First-principles data

| Formula | Symmetry | Method | Remark | ΔE vs. Pm-3 order [meV atom⁻¹] |
|---|---|---|---|---|
| intermetallic Ti6PdSn | P-3, trigonal | optB86b-vdW | doubtful: it includes the strain energy of another functional's geometry | -23.91 |